First-principles data

* copper containing dissolved beryllium at 400 kelvin: r2SCAN meta-GGA free energy of segregation to grain boundaries -0.413 eV, segregation energy at the deepest site -0.595 eV, volume added per dissolved atom -2.802 Å³